Computed values

vdW-DF-cx predicts that potassium chloride (KCl) has a conventional cell volume (Z = 4) of 249.2 Å³.
vdW-DF-cx predicts that PdAuIn$_2$ (P-3m1) has a volume of the unit cell of 83.89 Å³ and a number of atoms in the cell of 4.
PET-OMat-S (machine-learned potential) predicts that Y$_4$In$_3$GaSe$_2$ (Pm) has a cell volume V of 254.1 Å³ and a number of formula units Z of 1.
GGA-PBEsol predicts that HgZnS$_2$ (P3m1) has a volume of the conventional unit cell of 88.79 Å³ and a number of formula units Z of 1.
MACE-MPA-0 (machine-learned potential) gives LaWO$_4$ (Cmmm) a cell volume of 180.5 Å³ and a number of formula units Z of 2.
MACE-MPA-0 (machine-learned potential) predicts that CaZnC2O6 (R-3) has a unit cell volume (hexagonal axes, Z = 3) of 335.2 Å³.
HSE gives t-zirconia a conventional cell volume of 67.03 Å³ and a number of formula units Z of 2.
r²SCAN-L gives Sr$_2$ScLaIr (P4/mmm) a unit cell volume of 191.0 Å³ and a number of formula units Z of 1.
r²SCAN+U gives Ca7CuNi12O32 (Cm) a conventional cell volume (104 atoms) of 1133 Å³.
PET-MAD-S 1.6+D3(BJ) (machine-learned potential) gives MgBi2F8 (C2/m) a unit cell volume of 308.7 Å³ and a number of atoms in the cell of 22.
DFT-LDA gives rock-salt ScS (Fm-3m) a unit cell volume (8 atoms) of 132.3 Å³.
r²SCAN predicts that TaSiO$_4$ (Pnma) has a conventional cell volume (Z = 8) of 551.5 Å³.
r²SCAN gives SnZn$_4$SSe$_4$ (R3m) a unit-cell volume (hexagonal axes, 30 atoms) of 730.0 Å³.
PET-MAD-S 1.6 (machine-learned potential) predicts that Al (P6/mmm) has a unit-cell volume of 18.40 Å³ and a number of atoms in the cell of 1.
r²SCAN gives RbCd$_2$As$_2$H (I4mm) a volume of the conventional unit cell (12 atoms) of 301.4 Å³.
r²SCAN predicts that Th2Al2C3 (Pnnm) has a cell volume (14 atoms) of 221.1 Å³.
r²SCAN predicts that AlNi (C2/m) has a volume of the unit cell (Z = 10) of 252.3 Å³ and a volume per atom of 12.61 Å³.
r²SCAN predicts that Ca$_2$Y$_2$AgAuTe$_6$ (Amm2) has a volume of the unit cell of 712.3 Å³, a number of atoms in the cell of 24 and a volume per atom of 29.68 Å³.
r²SCAN predicts that BaCa3Pd (I4mm) has a cell volume V (Z = 2) of 398.8 Å³.
r²SCAN+rVV10 predicts that HfSnPt$_2$S$_8$ (P2/m) has a cell volume of 250.2 Å³ and a number of formula units Z of 1.
r²SCAN gives ScTiNiCu (F-43m) a volume of the conventional unit cell (Z = 4) of 239.8 Å³.
r²SCAN gives Dy2O2(O2) (P-3m1) a conventional cell volume of 81.30 Å³, a number of atoms in the cell of 6 and a volume per atom of 13.55 Å³.
vdW-DF-C09 predicts that ScBiS2 (C2/c) has a unit cell volume (16 atoms) of 388.3 Å³.
BEEF-vdW gives Heusler Ni2MnSn (Fm-3m) a volume of the unit cell (16 atoms) of 227.2 Å³.
r²SCAN predicts that BaCrSeO$_6$ (C2) has a conventional cell volume of 247.5 Å³ and a number of atoms in the cell of 18.
PET-MAD-S 1.6 (machine-learned potential) gives indium phosphide (InP) a unit cell volume (Z = 4) of 205.8 Å³ and a volume per atom of 25.72 Å³.
PET-OMAD-S (machine-learned potential) predicts that ordered In$_{0.2}$Al$_{0.8}$P (R3m) has a unit cell volume (hexagonal axes) of 641.5 Å³ and a number of atoms in the cell of 30.
rigid-ion Morse (force field) gives ordered Zr$_{0.5}$Ti$_{0.5}$O$_2$ (Pmn2$_1$) a cell volume (12 atoms) of 139.6 Å³ and a volume per atom of 11.64 Å³.
GGA-PBEsol predicts that GaAl$_3$As$_3$Sb (P3m1) has a unit cell volume (8 atoms) of 194.4 Å³.
PET-OMat-S (machine-learned potential) gives SnAlAsSe (P4/mmm) a unit cell volume of 91.58 Å³, a number of atoms in the cell of 4 and a volume per atom of 22.90 Å³.
PET-OMAD-S (machine-learned potential) predicts that SrS3 (P-421m) has a volume of the unit cell (Z = 2) of 170.4 Å³.
r²SCAN predicts that Ni$_2$RhAu$_2$Zn$_3$Al (I4mm) has a volume of the conventional unit cell (18 atoms) of 243.2 Å³.